{"compound": "CuAl2-type FeGe2", "method": "PBEsol+DMFT", "γ [mJ/(mol K²)]": 25.296}
{"compound": "CuNi (10-11)", "space_group": "R-3m", "system": "6.4 Å thick film", "method": "PBEsol+DMFT", "γ [mJ/(mol K²)]": 29.96}
{"compound": "Ru5Pb3", "space_group": "Cmmm", "method": "PBEsol+DMFT", "γ [mJ/(mol K²)]": 64.032}
{"compound": "Co2MoNi", "space_group": "I-4m2", "method": "PBEsol+DMFT", "γ [mJ/(mol K²)]": 20.732}
{"compound": "V4W5", "space_group": "I4/mmm", "system": "(110) surface, 13.0 Å film", "method": "PBEsol+DMFT", "γ [mJ/(mol K²)]": 20.835}
{"compound": "AlNa2Te4Ti", "space_group": "P-3m1", "system": "superlattice with 2/2 periodicity", "method": "PBEsol+DMFT", "γ [mJ/(mol K²)]": 21.768}
{"compound": "TiCoCu2", "space_group": "Fmmm", "method": "PBEsol+DMFT", "γ [mJ/(mol K²)]": 4.088}
{"compound": "Co5Ge", "space_group": "P-3m1", "system": "at 2.5 GPa", "method": "PBEsol+DMFT", "γ [mJ/(mol K²)]": 179.22}
{"compound": "MoS8TaVZr", "space_group": "Pmm2", "method": "PBEsol+DMFT", "γ [mJ/(mol K²)]": 41.14}
{"compound": "Al4IrRh", "system": "(010) surface slab, ~7 Å thick, indexed on the ordered crystal's axes, outermost Al replaced by Co", "method": "PBEsol+DMFT", "γ [mJ/(mol K²)]": 139.98}
{"compound": "NOTi2", "space_group": "P4/mmm", "method": "PBEsol+DMFT", "γ [mJ/(mol K²)]": 6.936}
{"compound": "CuPd5", "space_group": "R32", "method": "PBEsol+DMFT", "γ [mJ/(mol K²)]": 39.984}